Simulation summary

With MACE-MPA-0 (machine-learned potential), we obtain for LaYInAl [F-43m] a unit cell volume (16 atoms) of 438.9 Å³. With r²SCAN, we obtain for BaPdO3 [P63/mmc] a unit cell volume of 148.1 Å³ and a number of formula units Z of 2.